| crystal | space group | case | method | result |
|---|---|---|---|---|
| BaPdSn3 | I4mm | (100) surface, 9.8 Å film | vdW-DF-cx | electron work function 3.48 eV |
| Rb3K3MnBr8 | #166 | - | r2SCAN+U+rVV10 | VB effective density of states at 300 K 7.1e+20 cm⁻³; valence-band separation Ev1 − Ev2 within the VBM spin channel 0.00 eV; depth of the opposite-spin valence-band top below the VBM 0.62 eV |